Computed values

* Pb4SnSe3Te2 (I4mm), +2% biaxial strain parallel to (001), zero out-of-plane strain: DFT-HSE06 calculated band gap 0.8 eV